Computed values

Calculations on sodium tantalum nitride (NaTa3N5) (No. 63) with r2SCAN yield a unit cell volume (36 atoms) of 423.4 Å³.

With MACE-MPA-0 (machine-learned potential), we obtain for niobium tungsten silicide (NbW2Si6) (No. 12) a unit cell volume (18 atoms) of 248.2 Å³.

Calculations on H2TaNbO6 (No. 148) with MACE-MPA-0 (machine-learned potential) yield a unit cell volume (hexagonal axes) of 278.7 Å³ and a number of formula units Z of 3.

With HSE06, we obtain for the Mo-Al compound MoAl2 (No. 65) a unit cell volume of 179.7 Å³, a number of formula units Z of 4 and a volume per atom of 14.97 Å³.

With r2SCAN, we obtain for TiCrLaCaO6 (No. 7) a unit cell volume (Z = 2) of 229.6 Å³.

Calculations on tungsten trisulfide (No. 129) with PBE yield a unit cell volume of 264.3 Å³, a number of formula units Z of 2 and a volume per atom of 33.04 Å³.

With optPBE-vdW, we obtain for cesium aluminum vanadium telluride (Cs2AlVTe4) (No. 5) a unit cell volume of 668.8 Å³ and a number of formula units Z of 2.

With PET-OMat-S (machine-learned potential), we obtain for magnesium mercury zinc selenide (MgHg2Zn2Se5) (No. 20) a unit cell volume of 1081 Å³, a number of atoms in the cell of 40 and a volume per atom of 27.03 Å³.

With r2SCAN, we obtain for Sc7Rh2S2 (Imm2) a unit cell volume (22 atoms) of 423.7 Å³.

With SevenNet-l3i5 (machine-learned potential), we obtain for Sn5Ge4Si (No. 160) a unit cell volume (hexagonal axes) of 877.2 Å³ and a number of atoms in the cell of 30.

With r2SCAN, we obtain for Mn3Fe2SiC (Cmcm) a unit cell volume of 622.7 Å³, a number of formula units Z of 8 and a volume per atom of 11.12 Å³.

Calculations on Cs2Rb3CuSb2 (R3m) with PBEsol yield a unit cell volume (hexagonal axes, Z = 3) of 954.7 Å³.

With PET-MAD-S 1.6 (machine-learned potential), we obtain for calcium zirconium antimonide (CaZrSb2) (No. 8) a unit cell volume (8 atoms) of 229.5 Å³.

With r2SCAN, we obtain for gadolinium ytterbium lutetium oxide (GdYbLuO4) (No. 36) a unit cell volume (Z = 4) of 387.2 Å³.

With HISS, we obtain for the K-Ag compound KAg2 (No. 74) a unit cell volume (Z = 4) of 340.0 Å³.

With r2SCAN, we obtain for manganese beryllium boride (MnBeB) (No. 62) a unit cell volume of 95.52 Å³ and a number of atoms in the cell of 12.

With r²SCANh, we obtain for Ba3CdON2 (P4/mmm) a unit cell volume (Z = 1) of 161.7 Å³.

With r2SCAN, we obtain for lanthanum magnesium nitride (LaMg3N3) (No. 7) a unit cell volume of 977.2 Å³, a number of atoms in the cell of 70 and a volume per atom of 13.96 Å³.

With PBE, we obtain for the Fe-Be compound FeBe2 (No. 227) a unit cell volume (Z = 8) of 204.2 Å³ and a volume per atom of 8.510 Å³.

With r²SCAN+rVV10, we obtain for Cs4Te3SeS2 (No. 2) a unit cell volume of 773.4 Å³ and a number of atoms in the cell of 20.

With MACE-MPA-0 (machine-learned potential), we obtain for the Au-Pd-Ni-In compound Au2Pd3NiIn2 (No. 38) a unit cell volume (Z = 2) of 268.7 Å³.

Calculations on Sc2SeS (No. 160) with LDA yield a unit cell volume (hexagonal axes) of 214.7 Å³ and a number of atoms in the cell of 12.

With r2SCAN, we obtain for Na2PmYS4 (P2/m) a unit cell volume (8 atoms) of 187.0 Å³.

With Tersoff (force field), we obtain for SiGe (No. 8) a unit cell volume of 255.3 Å³ and a number of formula units Z of 6.